- Rb2K(TeO3)F in Cm, wavelength: 1064: at 1064 nm, r²SCAN carried to HSE06's gap by Miller's rule d_eff (1064 nm, best phase-matching direction) 0.77 pm/V, phase-matched figure of merit d_eff²/n³ at 1064 nm 0.149 pm²/V², powder SHG coefficient at 1064 nm 0.64 pm/V, d_max at 1064 nm for E(2ω) ∥ E(ω) 0.97 pm/V
- SrCaSi2N4 in I-4, No. 82, wavelength: 1064: at 1064 nm, r²SCAN carried to HSE06's gap by Miller's rule d_eff (1064 nm, best phase-matching direction) 5.47 pm/V, phase-matched figure of merit d_eff²/n³ at 1064 nm 3.207 pm²/V², powder SHG coefficient at 1064 nm 4.74 pm/V, d_max at 1064 nm for E(2ω) ∥ E(ω) 6.48 pm/V